First-principles data

DFT (LDA) gives Ti2TaN3 (titanium tantalum nitride) (space group #139) a conventional cell volume of 114.5 Å³ and a number of atoms in the cell of 12.
DFT (r2SCAN) gives WBe2C2 (space group P63/mmc) a conventional cell volume of 243.3 Å³ and a number of atoms in the cell of 30.
DFT (r2SCAN) gives LiScSi2O6 pyroxene (space group #15) a conventional cell volume of 442.0 Å³ and a number of atoms in the cell of 40.
GFN1-xTB (tight binding) predicts that wurtzite InAs has a conventional cell volume (Z = 2) of 112.4 Å³.
DFT (r2SCAN) gives MoAl5 intermetallic (space group #182) a conventional cell volume of 181.3 Å³, a number of formula units Z of 2 and a volume per atom of 15.11 Å³.
DFT (PBEsol) predicts that La2Ni3PtSi3Ge (space group #115) has a conventional cell volume (10 atoms) of 163.9 Å³.
hybrid DFT (HSE06) predicts that Zr2FeIn3 intermetallic (space group #194) (remark: not the ground state; doubtful) has a conventional cell volume (Z = 2) of 247.5 Å³.
DFT (PBEsol) gives NiPd2Sb4 (nickel palladium antimonide) (space group #8) a conventional cell volume of 283.8 Å³ and a number of atoms in the cell of 14.
DFT (r2SCAN) predicts that TaBC2 (space group #166) has a conventional cell volume (hexagonal axes) of 140.8 Å³ and a number of atoms in the cell of 12.
DFT (r2SCAN) gives V7Au (space group I4/mmm) a conventional cell volume (Z = 2) of 218.2 Å³.
PET-OMat-S (machine-learned potential) predicts that TaNbO4 (tantalum niobium oxide) (space group #109) has a conventional cell volume of 292.6 Å³ and a number of formula units Z of 4.
SevenNet-l3i5+D3(BJ) (machine-learned potential) predicts that ZrTiS4 (zirconium titanium sulfide) (space group #164) has a conventional cell volume (6 atoms) of 120.2 Å³.
DFT (PBE) predicts that Li8Ag3O8 (lithium silver oxide) (space group #25) has a conventional cell volume (Z = 1) of 214.3 Å³ and a volume per atom of 11.28 Å³.
DFT (r2SCAN) gives MgTiAl2 intermetallic (space group #123) a conventional cell volume (4 atoms) of 67.20 Å³.
DFT (r2SCAN) gives B2 OsAl a conventional cell volume (2 atoms) of 26.92 Å³.
PBE+D3(BJ) predicts that InGaTe2 (space group P-6m2) has a conventional cell volume of 259.2 Å³, a number of atoms in the cell of 8 and a volume per atom of 32.40 Å³.
PET-OMat-S (machine-learned potential) predicts that PtNi5Al6 intermetallic (space group #65) has a conventional cell volume of 300.5 Å³ and a number of formula units Z of 2.
DFT (r2SCAN) predicts that A15 Ta3Sn has a conventional cell volume (8 atoms) of 148.4 Å³.
DFT (PBEsol) predicts that Zr3NbIn2C2 (zirconium niobium indium carbide) (space group #156) has a conventional cell volume of 137.9 Å³ and a number of formula units Z of 1.
DFT (r2SCAN) predicts that stannite CuZn2InS4 (space group I-42m) has a conventional cell volume of 325.9 Å³, a number of formula units Z of 2 and a volume per atom of 20.37 Å³.
DFT (PBEsol) gives Mg6Ir2Cu intermetallic (space group #164) a conventional cell volume (9 atoms) of 147.2 Å³.
DFT (r2SCAN) predicts that Ca5As4P4 (space group C2/m) has a conventional cell volume (26 atoms) of 620.9 Å³.
DFT (PBEsol) gives L12 NpGa3 a conventional cell volume (4 atoms) of 73.29 Å³ and a volume per atom of 18.32 Å³.
PET-MAD-S 1.6 (machine-learned potential) predicts that Sr3AgPd2Zn3Ga3 (space group Cm) has a conventional cell volume (Z = 2) of 553.4 Å³.
PET-MAD-S 1.6 (machine-learned potential) gives NbGeP (space group #129) a conventional cell volume of 96.43 Å³, a number of formula units Z of 2 and a volume per atom of 16.07 Å³.
DFT (PBE) gives Cd4TeSe3 (space group #215) a conventional cell volume of 248.6 Å³ and a number of formula units Z of 1.
PET-OMat-S (machine-learned potential) gives Pt5PdAg2 intermetallic (space group #69) a conventional cell volume (Z = 4) of 512.1 Å³.
DFT (PBEsol) gives Fe10Co12AlIn intermetallic (space group #12) a conventional cell volume (48 atoms) of 544.1 Å³.
PBE+U gives Ni2MoO6 (space group P42/mnm) a conventional cell volume of 189.7 Å³ and a number of formula units Z of 2.
hybrid DFT (HSE06) predicts that LaPS (space group #62) has a conventional cell volume (24 atoms) of 550.2 Å³ and a volume per atom of 22.93 Å³.
DFT (r2SCAN) predicts that BaNi2Sn intermetallic (space group #166) has a conventional cell volume (hexagonal axes, 12 atoms) of 278.8 Å³ and a volume per atom of 23.23 Å³.
PET-OMat-S (machine-learned potential) predicts that Al6N5Sb (space group #156) has a conventional cell volume (Z = 1) of 157.5 Å³.